DFT results

Q: What does HSE give for Au2GeTe3 (Imm2)?
A: The calculated band gap with spin-orbit coupling is 0.00 eV.

Q: What does r²SCAN give for MgIrSn (P4/nmm)?
A: The calculated band gap with spin-orbit coupling is 0.00 eV.